formula & space group & system & method & remark & result \\
\hline
amorphous Ge36Te39S25 & - & - & r2SCAN+rVV10 & a learned potential made the glass; this method failed its lab check; its conductivities tend to be low & thermal conductivity (Allen-Feldman, 300 K) 0.143 W/m-K; Dth at 300 K 0.112 mm²/s \\
Ag2TiF6 & P42/mnm & F vacancy, site 4f at 0.25 0.25 0, in the growth that favours it most & r2SCAN with HSE06 band edges & - & formation energy (EF = Eg/2) 1.46 eV \\
NbPt6Zn & P4/mmm & - & DFT-r2SCAN & - & ρλ figure of merit along the worst transport axis 19.0 ×10⁻¹⁶ Ω m² \\
Hf4S4Te3Se & - & sheet & rev-vdW-DF2 & doubtful: it includes the strain energy of another functional's geometry & alloy formation energy referenced to the corresponding HfSTe and HfSSe sheets 0.846 meV per atom \\
PdPtCuGe & F-43m & - & DFT-r2SCAN & - & ħω_p (intraband, unscreened) 7.12 eV; lowest plasmon frequency 13.43 eV; negative of the ratio of the real to the imaginary part of the permittivity at 633 nm 0.64; solar absorptance αs (opaque) 33 %; luminous transmittance of a 10 nm thick film 45 %; interband ε2 averaged over 800–2500 nm 18 \\
C22H32CdN12O10 & P-1 & - & r2SCAN+rVV10 & - & Vzz(Cd) 3.30 ×10²¹ V/m²; EFG asymmetry parameter η at the Cd site 0.75 \\
EuC10 & Im-3 & - & DFT-r2SCAN & - & Vzz(Eu) -5.59 ×10²¹ V/m²; EFG asymmetry parameter η at the Eu site 0.65; magnitude of CQ(Eu) 122 MHz; frequency of the uppermost Eu NQR line 34.3 MHz \\
Rb2AgPBr6 & Fm-3m & - & r2SCAN+rVV10 & - & electron DOS mass mde 0.64 mₑ; effective density of states in the conduction band at 300 K 1.3e+19 cm^-3; energy separation to the next conduction band 2.45 eV; hole eff. mass 0.33 mₑ; density-of-states mass md* for holes 0.93 mₑ; VB effective density of states at 300 K 2.3e+19 cm^-3 \\
MnCoGe4 & I4/m & - & DFT-r2SCAN & - & ΔEf 0.04 eV per atom \\
As2Te2S & P-1 & - & r2SCAN+rVV10 shifted to the HSE06 gap & - & static refractive index n(0) 3.43; electronic dielectric constant 11.7; RI at 589 nm 4.12; long-wavelength Δn 0.433; birefringence (λ = 589 nm) 0.882; threshold energy for direct absorption of 1 per micrometer 1.02 eV \\
FeZn2(110) surface & I4/mmm & t_film = 9.1 Å & DFT-r2SCAN & - & electron work function 4.36 eV \\
LuCu2O4 & C2/c & (111) surface, ending in O over Cu, from the bulk band edges & DFT-r2SCAN & - & surface EA 5.49 eV \\
Be2PN3 & Cmc21 & holes & r2SCAN + spin-orbit coupling & - & maximum power factor divided by relaxation time at 300 K with a Seebeck coefficient magnitude of at least 100 μV/K 8.2 ×10¹⁰ W/(m K² s) \\
Fr3AlGe2O7 & C2/c & - & DFT-r2SCAN & - & calculated Eg 3.88 eV \\
Au3NbTe2Se2 & Cmm2 & - & r2SCAN and r2SCAN+rVV10 & - & largest linear electro-optic coefficient 2.46 pm/V; largest EO figure of merit n³r 67.2 pm/V; maximum electro-optic figure of merit n³r/ε (ε along the field) 6.73 pm/V \\
HgZn2Te3 & P3m1 & - & DFT-PBEsol & - & hole effective mass mh* harmonically averaged over directions 0.085 mₑ; modulus of rigidity (Hill average) 19.74 GPa; E_VRH 52.01 GPa; single-crystal elastic constant C11 76.42 GPa; single-crystal elastic constant C12 32.89 GPa \\
cubic VRh3(110) contact to tetragonal BAsO4(100) & - & - & r2SCAN+rVV10 with HSE06 band edges & this method failed a lab check: a barrier's change between two metals on one substrate & Schottky barrier Φn 1.59 eV; Schottky barrier Φp 5.16 eV \\
V7S8(20-1) surface & C2/m & - & DFT-r2SCAN & on the first side of (20−1), next to V & DFT-r2SCAN energy of side-by-side N2 dissociation products -1.50 eV \\
CaRh2In5 & Immm & - & DFT-r2SCAN & - & mean net atomic charge of Ca from Bader analysis 1.43 e; mean net atomic charge of Rh from Bader analysis -1.07 e; mean net atomic charge of In from Bader analysis 0.14 e \\
CdPd2Ag & Fm-3m & - & DFT-HSE06 & - & volume 16.7 A^3/atom \\
In2SnAs3 & Imm2 & - & r2SCAN+rVV10 & - & ε2 at 0.5 eV excluding the intraband (Drude) term 2.8; ε2 at 0.75 eV excluding the intraband (Drude) term 4.3; ε2 at 1 eV excluding the intraband (Drude) term 10; ε2 at 1.25 eV excluding the intraband (Drude) term 2.7; ε2 at 1.5 eV excluding the intraband (Drude) term 2.0; ε2 at 2 eV excluding the intraband (Drude) term 6.1 \\
LuInO3 & Cmc21 & - & HSE06+D3(BJ) & doubtful: it includes the strain energy of another functional's geometry & ΔEf -2.67 eV per atom \\
K2YNpSe4 & P2/m & - & r2SCAN+rVV10 & - & K 3p PDOS per atom integrated over occupied states 6.0; occupied K 3p band center relative to the valence band maximum -14.56 eV; Y 4d PDOS per atom integrated over occupied states 1.7; Np 6d PDOS per atom integrated over occupied states 1.9; Np 5f PDOS per atom integrated over occupied states 4.2; occupied Np 5f band center relative to the valence band maximum -0.70 eV \\
Ca2NiRuSn4 & Amm2 & - & DFT-r2SCAN & - & ΔEf -0.46 eV per atom \\
Ba4Ta2O9 & P63/m & F on O's site, site 6h at 0.47 0.05 0.25 & r2SCAN with HSE06 band edges & - & ZPL position for hole capture by a center of charge 0 4.43 eV; reorganization energy for hole capture by the q = 0 defect 1.46 eV; average phonon energy ⟨ħω⟩ for hole trapping at a defect of charge 0 56 meV; lower limit of the Huang-Rhys parameter for hole capture at q = 0 25.9; classical energy barrier for hole capture by multiphonon emission at charge 0 1.51 eV; peak emission energy Eem for hole capture at charge 0 (if radiative) 2.97 eV \\
Sr2Ag & I4/mcm & - & DFT-r2SCAN & - & Ag 4d PDOS per atom integrated over occupied states 9.9; mean energy of the filled silver 4d states measured from the Fermi level -4.89 eV \\
cubic SrTl(110) on top of trigonal Sm2O2Se(01-11) & - & - & r2SCAN+rVV10 & this method failed a lab check: work of separation & ideal work of separation 0.845 J/m^2 \\
Ba2Pd2Si & Fdd2 & - & DFT-r2SCAN & - & negative of the ratio of the real to the imaginary part of the permittivity at 633 nm 0.30; solar absorptance αs (opaque) 48 %; luminous transmittance of a 10 nm thick film 36 %; hyperbolic bandwidth 0.00 eV; interband ε2 averaged over 800–2500 nm 28 \\
Cs2LaPrS4 & P2/m & - & DFT-HSE06 & 4f levels left out & calculated Eg 3.15 eV \\
Rb2HgCl2F2 & I4/mmm & - & r2SCAN, averaged at 300 K, over all directions & - & average hole effective mass 2.91 mₑ \\
lanthanum oxyorthosilicate & C2/c & at a temperature of 300 K & DFT-r2SCAN & - & median phonon MFP for thermal transport 11 nm; v_median of heat-carrying phonons 2.2 km s⁻¹; median lifetime of the phonons responsible for heat conduction 4.7 ps \\
scheelite-type calcium selenate & - & Li_Ca defect & r2SCAN with HSE06 band edges & - & number of unpaired electrons (q = +1) 0.00; number of unpaired electrons (q = 0) 1; number of unpaired electrons (q = -1) 0.00 \\